Calculated properties

HSE06 with spin–orbit coupling run on rock-salt RbI (space group Fm-3m), electrons finished: thermoelectric power at 600 K and a carrier density of 1e+18 cm⁻³ = -443 μV/K, thermoelectric power at 600 K and a carrier density of 1e+19 cm⁻³ = -250 μV/K, thermoelectric power at 600 K and a carrier density of 1e+20 cm⁻³ = -91 μV/K
r²SCAN with spin–orbit coupling run on Bi₁₀Mo₃O₂₄ (space group C2), electrons finished: thermoelectric power at 600 K and a carrier density of 1e+18 cm⁻³ = -715 μV/K, thermoelectric power at 600 K and a carrier density of 1e+19 cm⁻³ = -517 μV/K, thermoelectric power at 600 K and a carrier density of 1e+20 cm⁻³ = -319 μV/K, thermoelectric power at 600 K and a carrier density of 1e+21 cm⁻³ = -124 μV/K
HSE06 with spin–orbit coupling run on La3Si3Cl2 (space group C2/m), electrons finished: thermoelectric power at 600 K and a carrier density of 1e+18 cm⁻³ = -12 μV/K, thermoelectric power at 600 K and a carrier density of 1e+19 cm⁻³ = -11 μV/K, thermoelectric power at 600 K and a carrier density of 1e+20 cm⁻³ = -11 μV/K, thermoelectric power at 600 K and a carrier density of 1e+21 cm⁻³ = -10 μV/K
HSE06 with spin–orbit coupling run on Ca₂Zr₃O₈ (space group C2/m), electrons finished: thermoelectric power at 600 K and a carrier density of 1e+18 cm⁻³ = -621 μV/K, thermoelectric power at 600 K and a carrier density of 1e+19 cm⁻³ = -424 μV/K, thermoelectric power at 600 K and a carrier density of 1e+20 cm⁻³ = -234 μV/K, thermoelectric power at 600 K and a carrier density of 1e+21 cm⁻³ = -88 μV/K
HSE06 with spin–orbit coupling run on MgZnSi₂P₄ (space group I4̄), electrons finished: thermoelectric power at 600 K and a carrier density of 1e+18 cm⁻³ = -464 μV/K, thermoelectric power at 600 K and a carrier density of 1e+19 cm⁻³ = -272 μV/K, thermoelectric power at 600 K and a carrier density of 1e+20 cm⁻³ = -136 μV/K, thermoelectric power at 600 K and a carrier density of 1e+21 cm⁻³ = -63 μV/K
r²SCAN with spin–orbit coupling run on CuScTiS₄ (space group Imma), holes (remark: The undoped crystal's own electrons and holes change the coefficient by 10 μV/K or more up to 10²⁰ per cm³ at 300 K, up to 10²⁰ at 600 K and up to 10²⁰ at 900 K, and the second set's often at heavier doping and lower temperature too. Those values hang on the overlap, and on giving electrons and holes the same relaxation time. r2SCAN can close a real gap. HSE06 gives these bands a gap of 0.34 eV) finished: thermoelectric power at 600 K and a carrier density of 1e+18 cm⁻³ = 34 μV/K, thermoelectric power at 600 K and a carrier density of 1e+19 cm⁻³ = 42 μV/K, thermoelectric power at 600 K and a carrier density of 1e+20 cm⁻³ = 105 μV/K, thermoelectric power at 600 K and a carrier density of 1e+21 cm⁻³ = 83 μV/K
HSE06 with spin–orbit coupling run on AgCuS (space group Cmcm), electrons finished: thermoelectric power at 600 K and a carrier density of 1e+18 cm⁻³ = -596 μV/K, thermoelectric power at 600 K and a carrier density of 1e+19 cm⁻³ = -400 μV/K, thermoelectric power at 600 K and a carrier density of 1e+20 cm⁻³ = -230 μV/K, thermoelectric power at 600 K and a carrier density of 1e+21 cm⁻³ = -94 μV/K
HSE06 with spin–orbit coupling run on MgCdTe₂ (space group I4̄2d), holes finished: thermoelectric power at 600 K and a carrier density of 1e+18 cm⁻³ = 601 μV/K, thermoelectric power at 600 K and a carrier density of 1e+19 cm⁻³ = 403 μV/K, thermoelectric power at 600 K and a carrier density of 1e+20 cm⁻³ = 214 μV/K, thermoelectric power at 600 K and a carrier density of 1e+21 cm⁻³ = 78 μV/K
r²SCAN with spin–orbit coupling run on NiAs-type BaO (space group P6₃/mmc), holes finished: thermoelectric power at 600 K and a carrier density of 1e+18 cm⁻³ = 811 μV/K, thermoelectric power at 600 K and a carrier density of 1e+19 cm⁻³ = 613 μV/K, thermoelectric power at 600 K and a carrier density of 1e+20 cm⁻³ = 416 μV/K, thermoelectric power at 600 K and a carrier density of 1e+21 cm⁻³ = 228 μV/K
r²SCAN with spin–orbit coupling run on BaSr₂AsN (space group P4/mmm), holes (remark: The undoped crystal's own electrons and holes change the coefficient by 10 μV/K or more up to 10¹⁹ per cm³ at 300 K, up to 10²⁰ at 600 K and up to 10²⁰ at 900 K, and the second set's often at heavier doping and lower temperature too. Those values, of which some even have their sign reversed, hang on the gap, and on giving electrons and holes the same relaxation time. r2SCAN usually makes a gap too narrow. HSE06 gives these bands a gap of 0.50 eV) finished: thermoelectric power at 600 K and a carrier density of 1e+18 cm⁻³ = -45 μV/K, thermoelectric power at 600 K and a carrier density of 1e+19 cm⁻³ = 39 μV/K, thermoelectric power at 600 K and a carrier density of 1e+20 cm⁻³ = 180 μV/K, thermoelectric power at 600 K and a carrier density of 1e+21 cm⁻³ = 87 μV/K
r²SCAN with spin–orbit coupling run on GdFeO3-type BiRhO₃, holes (remark: The undoped crystal's own electrons and holes change the coefficient by 10 μV/K or more up to 10¹⁹ per cm³ at 600 K and up to 10²⁰ at 900 K, and the second set's often at heavier doping and lower temperature too. Those values, of which some even have their sign reversed, hang on the gap, and on giving electrons and holes the same relaxation time. r2SCAN usually makes a gap too narrow. HSE06 gives these bands a gap of 1.65 eV) finished: thermoelectric power at 600 K and a carrier density of 1e+18 cm⁻³ = 165 μV/K, thermoelectric power at 600 K and a carrier density of 1e+19 cm⁻³ = 528 μV/K, thermoelectric power at 600 K and a carrier density of 1e+20 cm⁻³ = 369 μV/K, thermoelectric power at 600 K and a carrier density of 1e+21 cm⁻³ = 178 μV/K
r²SCAN with spin–orbit coupling run on Ag5PTe2S4 (space group Amm2), holes (remark: The undoped crystal's own electrons and holes change the coefficient by 10 μV/K or more up to 10²⁰ per cm³ at 300 K, up to 10²¹ at 600 K and up to 10²¹ at 900 K, and the second set's often at heavier doping and lower temperature too. Those values, of which some even have their sign reversed, hang on the overlap, and on giving electrons and holes the same relaxation time. r2SCAN can close a real gap. HSE06 gives these bands a gap of 0.16 eV) finished: thermoelectric power at 600 K and a carrier density of 1e+18 cm⁻³ = -92 μV/K, thermoelectric power at 600 K and a carrier density of 1e+19 cm⁻³ = -88 μV/K, thermoelectric power at 600 K and a carrier density of 1e+20 cm⁻³ = -39 μV/K, thermoelectric power at 600 K and a carrier density of 1e+21 cm⁻³ = 111 μV/K
r²SCAN with spin–orbit coupling run on TbN (space group Fm3̄m), electrons (remark: The undoped crystal's own electrons and holes change the coefficient by 10 μV/K or more up to 10¹⁹ per cm³ at 600 K and up to 10¹⁹ at 900 K, and the second set's often at heavier doping and lower temperature too. Those values hang on the gap, and on giving electrons and holes the same relaxation time. r2SCAN usually makes a gap too narrow. In the DFT code and without spin-orbit coupling, HSE06 gives these bands a gap of 0.79 eV) finished: thermoelectric power at 600 K and a carrier density of 1e+18 cm⁻³ = -236 μV/K, thermoelectric power at 600 K and a carrier density of 1e+19 cm⁻³ = -289 μV/K, thermoelectric power at 600 K and a carrier density of 1e+20 cm⁻³ = -133 μV/K
HSE06 with spin–orbit coupling run on Ca3WO6 (space group R-3), holes (remark: The holes are so heavy that they may hop rather than move in bands, which the calculation assumes) finished: thermoelectric power at 600 K and a carrier density of 1e+18 cm⁻³ = 826 μV/K, thermoelectric power at 600 K and a carrier density of 1e+19 cm⁻³ = 627 μV/K, thermoelectric power at 600 K and a carrier density of 1e+20 cm⁻³ = 429 μV/K, thermoelectric power at 600 K and a carrier density of 1e+21 cm⁻³ = 231 μV/K
HSE06 with spin–orbit coupling run on Ba₂Ta₂O₇ (space group C2/m), holes finished: thermoelectric power at 600 K and a carrier density of 1e+18 cm⁻³ = 779 μV/K, thermoelectric power at 600 K and a carrier density of 1e+19 cm⁻³ = 581 μV/K, thermoelectric power at 600 K and a carrier density of 1e+20 cm⁻³ = 383 μV/K, thermoelectric power at 600 K and a carrier density of 1e+21 cm⁻³ = 190 μV/K
HSE06 with spin–orbit coupling run on α-Mg₂V₂O₇, electrons (remark: The electrons are so heavy that they may hop rather than move in bands, which the calculation assumes) finished: thermoelectric power at 600 K and a carrier density of 1e+18 cm⁻³ = -877 μV/K, thermoelectric power at 600 K and a carrier density of 1e+19 cm⁻³ = -678 μV/K, thermoelectric power at 600 K and a carrier density of 1e+20 cm⁻³ = -480 μV/K, thermoelectric power at 600 K and a carrier density of 1e+21 cm⁻³ = -283 μV/K
r²SCAN with spin–orbit coupling run on post-perovskite MgGeO₃, electrons finished: thermoelectric power at 600 K and a carrier density of 1e+18 cm⁻³ = -436 μV/K, thermoelectric power at 600 K and a carrier density of 1e+19 cm⁻³ = -244 μV/K, thermoelectric power at 600 K and a carrier density of 1e+20 cm⁻³ = -87 μV/K
HSE06 with spin–orbit coupling run on Mg2SeS (space group R-3m), holes finished: thermoelectric power at 600 K and a carrier density of 1e+18 cm⁻³ = 591 μV/K, thermoelectric power at 600 K and a carrier density of 1e+19 cm⁻³ = 394 μV/K, thermoelectric power at 600 K and a carrier density of 1e+20 cm⁻³ = 213 μV/K, thermoelectric power at 600 K and a carrier density of 1e+21 cm⁻³ = 91 μV/K
r²SCAN with spin–orbit coupling run on beta-Li3TaO4 (space group C2/c), electrons finished: thermoelectric power at 600 K and a carrier density of 1e+18 cm⁻³ = -762 μV/K, thermoelectric power at 600 K and a carrier density of 1e+19 cm⁻³ = -563 μV/K, thermoelectric power at 600 K and a carrier density of 1e+20 cm⁻³ = -367 μV/K, thermoelectric power at 600 K and a carrier density of 1e+21 cm⁻³ = -184 μV/K
HSE06 with spin–orbit coupling run on Hg₂ZnTe₃ (space group Cc), holes finished: thermoelectric power at 600 K and a carrier density of 1e+18 cm⁻³ = 402 μV/K, thermoelectric power at 600 K and a carrier density of 1e+19 cm⁻³ = 330 μV/K, thermoelectric power at 600 K and a carrier density of 1e+20 cm⁻³ = 154 μV/K, thermoelectric power at 600 K and a carrier density of 1e+21 cm⁻³ = 53 μV/K
HSE06 with spin–orbit coupling run on K3VO2(SO4)2 (space group P21), electrons (remark: The electrons are so heavy that they may hop rather than move in bands, which the calculation assumes) finished: thermoelectric power at 600 K and a carrier density of 1e+18 cm⁻³ = -840 μV/K, thermoelectric power at 600 K and a carrier density of 1e+19 cm⁻³ = -641 μV/K, thermoelectric power at 600 K and a carrier density of 1e+20 cm⁻³ = -443 μV/K, thermoelectric power at 600 K and a carrier density of 1e+21 cm⁻³ = -245 μV/K
r²SCAN with spin–orbit coupling run on BaBeF4 (space group Pnma), electrons finished: thermoelectric power at 600 K and a carrier density of 1e+18 cm⁻³ = -505 μV/K, thermoelectric power at 600 K and a carrier density of 1e+19 cm⁻³ = -309 μV/K, thermoelectric power at 600 K and a carrier density of 1e+20 cm⁻³ = -132 μV/K
r²SCAN with spin–orbit coupling run on Cu₂CdGeTe₂Se₂ (space group C2), holes (remark: The undoped crystal's own electrons and holes change the coefficient by 10 μV/K or more up to 10¹⁸ per cm³ at 300 K, up to 10¹⁹ at 600 K and up to 10²⁰ at 900 K, and the second set's often at heavier doping and lower temperature too. Those values, of which some even have their sign reversed, hang on the gap, and on giving electrons and holes the same relaxation time. r2SCAN usually makes a gap too narrow. HSE06 gives these bands a gap of 0.69 eV) finished: thermoelectric power at 600 K and a carrier density of 1e+18 cm⁻³ = -92 μV/K, thermoelectric power at 600 K and a carrier density of 1e+19 cm⁻³ = 210 μV/K, thermoelectric power at 600 K and a carrier density of 1e+20 cm⁻³ = 194 μV/K, thermoelectric power at 600 K and a carrier density of 1e+21 cm⁻³ = 93 μV/K
r²SCAN with spin–orbit coupling run on TmRh₃C (space group Pm3̄m), holes (remark: The undoped crystal's own electrons and holes change the coefficient by 10 μV/K or more up to 10²⁰ per cm³ at 300 K, up to 10²¹ at 600 K and up to 10²¹ at 900 K, and the second set's often at heavier doping and lower temperature too. Those values, of which some even have their sign reversed, hang on the overlap, and on giving electrons and holes the same relaxation time. r2SCAN can close a real gap. In the DFT code and without spin-orbit coupling, HSE06 gives these bands no gap) finished: thermoelectric power at 600 K and a carrier density of 1e+18 cm⁻³ = -8 μV/K, thermoelectric power at 600 K and a carrier density of 1e+19 cm⁻³ = -8 μV/K, thermoelectric power at 600 K and a carrier density of 1e+20 cm⁻³ = -4 μV/K, thermoelectric power at 600 K and a carrier density of 1e+21 cm⁻³ = 48 μV/K